DFT results

crystal  symmetry  system  measured  method  remark  result
Ti2S  P63/mmc  -  -  PBEsol+DMFT  -  Sommerfeld coefficient 5.382 mJ/(mol K²)
ZrTiAg₂Ge₄  P4mm  -  -  r2SCAN  -  energy above hull (E_hull) 125 meV atom⁻¹; cohesive energy per atom 4.24 eV per atom; D(EF) 0.41 per eV per atom; band value of the electronic specific heat coefficient 7.68 mJ/(mol K²); theoretical density 7.74 g/cm^3
KMgMnBr₆  P-31c  -  -  r²SCAN+U+rVV10  -  energy above hull (E_hull) 77 meV atom⁻¹; D(EF) 0.77 per eV per atom; band value of the electronic specific heat coefficient 16.29 mJ/(mol K²); theoretical density 3.57 g/cm^3
ordered Ga₀.₈₇₅Al₀.₁₂₅P  F-43m  -  -  r2SCAN  -  Cv(50 K) 8.6 J/(mol K); Cv(100 K) 21.0 J/(mol K); Cv(200 K) 36.8 J/(mol K); Cv(298 K) 43.0 J/(mol K); Cv(600 K) 48.0 J/(mol K); Cv(1000 K) 49.2 J/(mol K)
fluorite-type CoSi₂  -  -  Sommerfeld coefficient 3.69 mJ/(mol K²) (low-temperature specific heat)  PBEsol+DMFT  -  Sommerfeld coefficient 2.601 mJ/(mol K²)
Ge₀.₂₉S₀.₇₁ glass  -  -  -  r²SCAN+rVV10  a learned potential made the glass  vibrational entropy at 300 K 3.68 k_B per atom; vibrational zero-point energy 43.4 meV atom⁻¹
Hf₃Mn₂Ag  P4/mmm  -  -  PBEsol+DMFT  -  Sommerfeld coefficient 17.214 mJ/(mol K²)
Cr2AlC MAX phase  P63/mmc  -  -  r2SCAN  -  vibrational entropy at 50 K 1.2 J/(mol K); vibrational entropy at 100 K 10.8 J/(mol K); vibrational entropy at 200 K 41.2 J/(mol K); vibrational entropy at 298 K 68.8 J/(mol K); vibrational entropy at 600 K 128.8 J/(mol K); vibrational entropy at 1000 K 177.6 J/(mol K)
wurtzite MgTe  P6₃mc  -  -  r²SCAN+rVV10, quasi-harmonic to first order, at constant pressure, with the electrons' part, if any  -  Cp(300 K) from r2SCAN 47.0 J/(mol K)
La3MgRh  C2/m  -  -  r2SCAN  -  energy above hull (E_hull) 57 meV atom⁻¹; cohesive energy per atom 4.17 eV per atom; D(EF) 0.86 per eV per atom; band value of the electronic specific heat coefficient 10.15 mJ/(mol K²); theoretical density 6.01 g/cm^3
CrAg₃S₄  P-43m  lattice fixed to that of CrAg₃Se₄  -  PBEsol+DMFT  -  Sommerfeld coefficient 53.760 mJ/(mol K²)
PtO2N2  R-3m  -  -  r²SCAN+rVV10  -  Cv(50 K) 26.5 J/(mol K); Cv(100 K) 50.0 J/(mol K); Cv(200 K) 76.5 J/(mol K); Cv(298 K) 92.5 J/(mol K); Cv(600 K) 110.0 J/(mol K); Cv(1000 K) 117.0 J/(mol K)
RbV₃F₉  P6/mmm  -  -  r²SCAN+U  -  energy above hull (E_hull) 0.0 meV atom⁻¹; D(EF) 0.28 per eV per atom; band value of the electronic specific heat coefficient 8.6 mJ/(mol K²); theoretical density 3.57 g/cm^3
Nb2VC3  P-3m1  -  -  PBEsol+DMFT  -  Sommerfeld coefficient 7.254 mJ/(mol K²)
Ti₄TaCu₃  P4/mmm  -  -  PBEsol+DMFT  -  Sommerfeld coefficient 31.952 mJ/(mol K²)
TiSi  Cmcm  -  TiSi (Pnma): linear thermal expansion coefficient 8.8 10⁻⁶/K (293 to 643 K), heat capacity 45.4 J/(mol K) (298 K); TiSi (orthorhombic, Pnma): standard entropy 49 J/(mol K) (298 K)  r2SCAN  -  frequency of the lowest Γ-point optical mode (negative values denote imaginary frequencies) 193.9 cm⁻¹; average linear CTE at 300 K 7.811 ×10⁻⁶ K⁻¹; thermodynamic Grüneisen parameter γth at 300 K 1.499; heat capacity at 300 K under constant pressure 42.84 J/(mol K); entropy at 298.15 K 40.30 J/(mol K)